At the r²SCAN level, KLi6TaO6 (R-3m, rhombohedral) shows a K/μ of 1.89, a longitudinal elastic wave velocity (vl) of 6.42 km/s, a transverse sound velocity of 3.57 km/s, an average sound velocity of 3.98 km/s, a T_Debye of 551 K and a minimum phonon thermal conductivity of 1.6 W/(m·K).